Computed values

PET-OMAD-S (machine-learned potential) run on SnGe2C4Si (I-42m) finished: conventional cell volume = 197.9 Å³, number of formula units Z = 2, volume per atom = 12.37 Å³